Compound  Symmetry  Theory  Result  experiment
rhombohedral La₃Cu₂Ga₇  R-3m  r²SCAN  energy above the hull (EAH) 104 meV/atom; cohesive energy (E_coh) 3.85 eV per atom; D(E_F) 0.40 per eV per atom; bare electronic specific heat coefficient γ 11.3 mJ/(mol K²); crystallographic density D_x 7.34 g/cm^3  -
AcRuSiH  P4/nmm  r²SCAN  energy above the hull (EAH) 0.0 meV/atom; cohesive energy (E_coh) 5.03 eV per atom; D(E_F) 0.26 per eV per atom; bare electronic specific heat coefficient γ 2.48 mJ/(mol K²); crystallographic density D_x 8.02 g/cm^3; SOC-corrected formation energy -0.825 eV per atom  -
CoRh2F11  Iba2  r²SCAN+U+rVV10  energy above the hull (EAH) 114 meV/atom; D(E_F) 0.57 per eV per atom; bare electronic specific heat coefficient γ 18.9 mJ/(mol K²); crystallographic density D_x 4.60 g/cm^3  -
Nb3Mo  P4/mmm  r²SCAN  energy above the hull (EAH) 25 meV/atom; cohesive energy (E_coh) 6.28 eV per atom; D(E_F) 1.16 per eV per atom; bare electronic specific heat coefficient γ 10.96 mJ/(mol K²); crystallographic density D_x 9.00 g/cm^3  Nb0.75Mo0.25 (alloy, bcc, Im-3m): Sommerfeld coefficient 4.52 mJ/(mol K²)
tetragonal Hf₄Co₄Si₇  I4/mmm  r²SCAN  energy above the hull (EAH) 0.0 meV/atom; cohesive energy (E_coh) 5.87 eV per atom; D(E_F) 0.34 per eV per atom; bare electronic specific heat coefficient γ 12.2 mJ/(mol K²); crystallographic density D_x 9.32 g/cm^3; SOC-corrected formation energy -0.737 eV per atom  -
monoclinic ordered In₁.₇₅Ga₀.₂₅Bi  C2/m  r²SCAN+rVV10  energy above the hull (EAH) 103 meV/atom; cohesive energy (E_coh) 2.57 eV per atom; D(E_F) 0.42 per eV per atom; bare electronic specific heat coefficient γ 2.97 mJ/(mol K²); crystallographic density D_x 7.90 g/cm^3; SOC-corrected formation energy 0.082 eV per atom  -
orthorhombic NbFeGa  Imma  r²SCAN  energy above the hull (EAH) 22 meV/atom; cohesive energy (E_coh) 4.93 eV per atom; D(E_F) 0.54 per eV per atom; bare electronic specific heat coefficient γ 3.84 mJ/(mol K²); crystallographic density D_x 8.39 g/cm^3  -
orthorhombic La₃InSi  Fmm2  r²SCAN  energy above the hull (EAH) 0.0 meV/atom; cohesive energy (E_coh) 4.42 eV per atom; D(E_F) 0.59 per eV per atom; bare electronic specific heat coefficient γ 6.95 mJ/(mol K²); crystallographic density D_x 6.02 g/cm^3  -
orthorhombic Zr₆O  Pnma  r²SCAN  energy above the hull (EAH) 47 meV/atom; cohesive energy (E_coh) 6.11 eV per atom; D(E_F) 0.79 per eV per atom; bare electronic specific heat coefficient γ 13.09 mJ/(mol K²); crystallographic density D_x 6.52 g/cm^3  -
monoclinic CaHf₂Zr₃N₆  C2/m  r²SCAN  energy above the hull (EAH) 46 meV/atom; cohesive energy (E_coh) 6.92 eV per atom; D(E_F) 0.21 per eV per atom; bare electronic specific heat coefficient γ 6.0 mJ/(mol K²); crystallographic density D_x 8.59 g/cm^3; SOC-corrected formation energy -1.865 eV per atom  -
orthorhombic ordered In₁.₅Ga₀.₅Sn  Cmmm  r²SCAN  energy above the hull (EAH) 106 meV/atom; cohesive energy (E_coh) 2.65 eV per atom; D(E_F) 0.44 per eV per atom; bare electronic specific heat coefficient γ 3.12 mJ/(mol K²); crystallographic density D_x 6.75 g/cm^3; SOC-corrected formation energy 0.106 eV per atom  -
tetragonal Co₅Zn₂SiB₂  P4/mbm  r²SCAN  energy above the hull (EAH) 31 meV/atom; cohesive energy (E_coh) 4.57 eV per atom; D(E_F) 0.23 per eV per atom; bare electronic specific heat coefficient γ 5.4 mJ/(mol K²); crystallographic density D_x 8.06 g/cm^3  -
tetragonal SrRuSn₃  I4mm  r²SCAN  energy above the hull (EAH) 50 meV/atom; cohesive energy (E_coh) 3.94 eV per atom; D(E_F) 0.76 per eV per atom; bare electronic specific heat coefficient γ 8.90 mJ/(mol K²); crystallographic density D_x 6.98 g/cm^3; SOC-corrected formation energy -0.368 eV per atom  -
monoclinic Mg₅Au₄Zn₂  C2/m  r²SCAN  energy above the hull (EAH) 89 meV/atom; cohesive energy (E_coh) 2.69 eV per atom; D(E_F) 0.23 per eV per atom; bare electronic specific heat coefficient γ 5.9 mJ/(mol K²); crystallographic density D_x 9.00 g/cm^3; SOC-corrected formation energy -0.412 eV per atom  -
tetragonal La₂Ir₃ZnSb₄  P-4m2  r²SCAN  energy above the hull (EAH) 89 meV/atom; cohesive energy (E_coh) 4.81 eV per atom; D(E_F) 0.45 per eV per atom; bare electronic specific heat coefficient γ 10.5 mJ/(mol K²); crystallographic density D_x 10.49 g/cm^3; SOC-corrected formation energy -0.708 eV per atom  -
monoclinic ordered W₀.₂₅Mo₀.₇₅  Cm  r²SCAN  energy above the hull (EAH) 4 meV/atom; cohesive energy (E_coh) 6.21 eV per atom; D(E_F) 0.47 per eV per atom; bare electronic specific heat coefficient γ 1.11 mJ/(mol K²); crystallographic density D_x 12.47 g/cm^3; SOC-corrected formation energy 0.004 eV per atom  -
orthorhombic IrPd₅Zn₆  Cmmm  r²SCAN  energy above the hull (EAH) 1 meV/atom; cohesive energy (E_coh) 3.58 eV per atom; D(E_F) 0.28 per eV per atom; bare electronic specific heat coefficient γ 7.8 mJ/(mol K²); crystallographic density D_x 11.18 g/cm^3; SOC-corrected formation energy -0.539 eV per atom  -
tetragonal Mg₂AlSi₂  P4/mbm  r²SCAN  energy above the hull (EAH) 124 meV/atom; cohesive energy (E_coh) 3.27 eV per atom; D(E_F) 0.29 per eV per atom; bare electronic specific heat coefficient γ 3.40 mJ/(mol K²); crystallographic density D_x 2.45 g/cm^3  -
trigonal SbS  P-3m1  r²SCAN+rVV10  energy above the hull (EAH) 79 meV/atom; cohesive energy (E_coh) 3.12 eV per atom; D(E_F) 0.04 per eV per atom; bare electronic specific heat coefficient γ 0.20 mJ/(mol K²); crystallographic density D_x 4.95 g/cm^3; SOC-corrected formation energy -0.178 eV per atom  -
Ti2CoNiRh2Al2  P-4m2  r²SCAN  energy above the hull (EAH) 18 meV/atom; cohesive energy (E_coh) 5.43 eV per atom; D(E_F) 0.53 per eV per atom; bare electronic specific heat coefficient γ 10.08 mJ/(mol K²); crystallographic density D_x 7.36 g/cm^3  -
tetragonal MoCrPt₆  P4/mmm  r²SCAN  energy above the hull (EAH) 25 meV/atom; cohesive energy (E_coh) 5.70 eV per atom; D(E_F) 0.71 per eV per atom; bare electronic specific heat coefficient γ 13.44 mJ/(mol K²); crystallographic density D_x 18.12 g/cm^3; SOC-corrected formation energy -0.289 eV per atom  -
orthorhombic Sc₆Ag₅Zn  Immm  r²SCAN  energy above the hull (EAH) 3 meV/atom; cohesive energy (E_coh) 3.62 eV per atom; D(E_F) 0.66 per eV per atom; bare electronic specific heat coefficient γ 18.7 mJ/(mol K²); crystallographic density D_x 6.14 g/cm^3  -
monoclinic SrAuCrTe₃  P2₁/m  r²SCAN+rVV10  energy above the hull (EAH) 85 meV/atom; cohesive energy (E_coh) 3.64 eV per atom; D(E_F) 0.05 per eV per atom; bare electronic specific heat coefficient γ 0.72 mJ/(mol K²); crystallographic density D_x 7.31 g/cm^3; SOC-corrected formation energy -0.792 eV per atom  -
rhombohedral FeNiSi₄  R-3m  r²SCAN  energy above the hull (EAH) 33 meV/atom; cohesive energy (E_coh) 4.95 eV per atom; D(E_F) 0.40 per eV per atom; bare electronic specific heat coefficient γ 5.70 mJ/(mol K²); crystallographic density D_x 4.93 g/cm^3  -
hexagonal LaSi₁₀  P6₃/mmc  r²SCAN  energy above the hull (EAH) 281 meV/atom; cohesive energy (E_coh) 4.51 eV per atom; D(E_F) 0.32 per eV per atom; bare electronic specific heat coefficient γ 8.4 mJ/(mol K²); crystallographic density D_x 3.68 g/cm^3  -
BaCoSi2  Pmmn  r²SCAN  energy above the hull (EAH) 44 meV/atom; cohesive energy (E_coh) 4.49 eV per atom; D(E_F) 0.59 per eV per atom; bare electronic specific heat coefficient γ 5.56 mJ/(mol K²); crystallographic density D_x 5.18 g/cm^3  -
tetragonal LaMg₂In  P4/mmm  r²SCAN  energy above the hull (EAH) 104 meV/atom; cohesive energy (E_coh) 2.74 eV per atom; D(E_F) 0.60 per eV per atom; bare electronic specific heat coefficient γ 5.64 mJ/(mol K²); crystallographic density D_x 4.59 g/cm^3  -
tetragonal CaCuSi  I4₁md  r²SCAN  energy above the hull (EAH) 11 meV/atom; cohesive energy (E_coh) 3.97 eV per atom; D(E_F) 0.34 per eV per atom; bare electronic specific heat coefficient γ 2.43 mJ/(mol K²); crystallographic density D_x 3.69 g/cm^3  -
monoclinic Fe₂TiTe₃  P2₁/m  r²SCAN+rVV10  energy above the hull (EAH) 53 meV/atom; cohesive energy (E_coh) 4.11 eV per atom; D(E_F) 0.22 per eV per atom; bare electronic specific heat coefficient γ 3.12 mJ/(mol K²); crystallographic density D_x 6.16 g/cm^3; SOC-corrected formation energy -0.389 eV per atom  -
orthorhombic Mg₂FeIrGe₂  Ibam  r²SCAN  energy above the hull (EAH) 76 meV/atom; cohesive energy (E_coh) 4.12 eV per atom; D(E_F) 0.20 per eV per atom; bare electronic specific heat coefficient γ 2.88 mJ/(mol K²); crystallographic density D_x 7.35 g/cm^3; SOC-corrected formation energy -0.287 eV per atom  -
rhombohedral Cs₃Be₂Cl₈  R-3m  r²SCAN+rVV10  energy above the hull (EAH) 77 meV/atom; cohesive energy (E_coh) 3.49 eV per atom; D(E_F) 1.02 per eV per atom; bare electronic specific heat coefficient γ 31.2 mJ/(mol K²); crystallographic density D_x 3.06 g/cm^3  -
orthorhombic CoZnSn  Pnma  r²SCAN  energy above the hull (EAH) 81 meV/atom; cohesive energy (E_coh) 3.11 eV per atom; D(E_F) 0.55 per eV per atom; bare electronic specific heat coefficient γ 3.87 mJ/(mol K²); crystallographic density D_x 8.04 g/cm^3; SOC-corrected formation energy 0.043 eV per atom  -